Computed values

At the r2SCAN+U level, Mn1 O4 Ti1 in P21212 shows a volume of the conventional unit cell (Z = 2) of 116.4 Å³.
At the hybrid DFT (HSE06) level, SrZr(BO3)2 in R-3 shows a volume of the conventional unit cell (hexagonal axes, Z = 3) of 368.1 Å³.
According to DFT-PBE, Ir1 Ru2 in P-3m1 has a volume of the conventional unit cell of 42.04 Å³, a number of atoms in the cell of 3 and a volume per atom of 14.01 Å³.
At the DFT-PBE level, tetragonal pentamolybdenum trisilicide in I4/mcm shows a volume of the conventional unit cell of 461.4 Å³ and a number of formula units Z of 4.
At the PET-OMAD-S (machine-learned potential) level, As2 Ga3 In1 P2 in Pm shows a volume of the conventional unit cell of 181.4 Å³ and a number of formula units Z of 1.
According to PET-OMat-S (machine-learned potential), beta-germanium nitride has a volume of the conventional unit cell of 177.8 Å³ and a number of formula units Z of 2.
At the DFT-PBEsol level, Pt1 Si4 Ti1 in Amm2 shows a volume of the conventional unit cell (12 atoms) of 169.2 Å³.
According to hybrid DFT (HSE06), AlTeI in P21/c has a volume of the conventional unit cell (12 atoms) of 480.7 Å³ and a volume per atom of 40.06 Å³.